DFT results

Ba$_{2}$CaAl$_{2}$Ge$_{2}$ (space group Immm, no. 71) by r2SCAN -> lightness (L*) 72, CIELAB red-green coordinate a* 1, CIE 1976 b* coordinate -1, C* 1
Sc$_{4}$Pt$_{2}$AuZn (space group R-3m, no. 166) by r2SCAN -> lightness (L*) 68, CIELAB red-green coordinate a* 10, CIE 1976 b* coordinate 20, C* 22
La3Mg3Pd2In (space group P-62m) by r2SCAN -> lightness (L*) 82, CIELAB red-green coordinate a* -2, CIE 1976 b* coordinate 9, C* 9
SrNbO$_{3}$ (space group Imma, no. 74) by r2SCAN -> lightness (L*) 60, CIELAB red-green coordinate a* 50, CIE 1976 b* coordinate 67, C* 83
La2RuIrB2N2 (space group P-4m2) by r2SCAN -> lightness (L*) 71, CIELAB red-green coordinate a* 8, CIE 1976 b* coordinate 8, C* 11
AgSn (space group Cmcm, no. 63) by r2SCAN -> lightness (L*) 89, CIELAB red-green coordinate a* 0.00, CIE 1976 b* coordinate 1, C* 1
EuAuSb (space group P6$_{3}$/mmc, no. 194) by r2SCAN+rVV10 -> lightness (L*) 77, CIELAB red-green coordinate a* -2, CIE 1976 b* coordinate 3, C* 4
NaLiBaSn (space group F-43m, no. 216) by r2SCAN -> lightness (L*) 69, CIELAB red-green coordinate a* 2, CIE 1976 b* coordinate -4, C* 4
Rh2DySi2 (space group I4/mmm) by r2SCAN -> lightness (L*) 79, CIELAB red-green coordinate a* -5, CIE 1976 b* coordinate 13, C* 13
BaAuGa$_{2}$ (space group R-3m, no. 166) by r2SCAN -> lightness (L*) 74, CIELAB red-green coordinate a* 2, CIE 1976 b* coordinate 10, C* 10
Hf$_{4}$ZrMo (space group C2/m, no. 12) by r2SCAN -> lightness (L*) 75, CIELAB red-green coordinate a* 1, CIE 1976 b* coordinate 1, C* 1
Y2NiAg (space group P21/m) by r2SCAN -> lightness (L*) 80, CIELAB red-green coordinate a* 0.00, CIE 1976 b* coordinate 4, C* 4
Ti$_{2}$Co$_{2}$Sn (space group R-3m, no. 166) by r2SCAN -> lightness (L*) 78, CIELAB red-green coordinate a* 1, CIE 1976 b* coordinate -2, C* 2
NbMn (space group Pm-3m, no. 221) by r2SCAN -> lightness (L*) 84, CIELAB red-green coordinate a* -1, CIE 1976 b* coordinate 2, C* 2
Y$_{2}$Rh$_{2}$Ge (space group C2/c, no. 15) by r2SCAN -> lightness (L*) 76, CIELAB red-green coordinate a* 0.00, CIE 1976 b* coordinate 2, C* 2
Y$_{2}$PdGe$_{6}$ (space group Amm2, no. 38) by r2SCAN -> lightness (L*) 81, CIELAB red-green coordinate a* 0.00, CIE 1976 b* coordinate 3, C* 3
Ta$_{5}$AlB$_{2}$ (space group I4/mcm, no. 140) by r2SCAN -> lightness (L*) 75, CIELAB red-green coordinate a* 1, CIE 1976 b* coordinate 3, C* 3
MgInF$_{6}$ (space group Fm-3m, no. 225) by r2SCAN -> lightness (L*) 3, CIELAB red-green coordinate a* 0.00, CIE 1976 b* coordinate -8, C* 8
HfTa2B4 (space group Immm) by r2SCAN -> lightness (L*) 77, CIELAB red-green coordinate a* -1, CIE 1976 b* coordinate 5, C* 5
Zr3Au2Al (space group Fd-3m) by r2SCAN -> lightness (L*) 78, CIE 1976 b* coordinate 9, C* 9
Zr$_{5}$Sn$_{2}$Ge$_{2}$ (space group Cmce, no. 64) by r2SCAN -> lightness (L*) 73, CIELAB red-green coordinate a* 0.00, CIE 1976 b* coordinate 2, C* 2
ordered Mo$_{3}$Ge$_{0.5}$Si$_{0.5}$ (space group Pm-3, no. 200) by r2SCAN -> lightness (L*) 81, CIELAB red-green coordinate a* 0.00, CIE 1976 b* coordinate -2, C* 2
Pd$_{6}$SnBi (space group P4/mmm, no. 123) by r2SCAN -> lightness (L*) 85, CIELAB red-green coordinate a* 1, CIE 1976 b* coordinate 1, C* 2
Mg$_{9}$In$_{2}$Bi (space group P4/mmm, no. 123) by r2SCAN -> lightness (L*) 91, CIELAB red-green coordinate a* -1, CIE 1976 b* coordinate 0.00, C* 1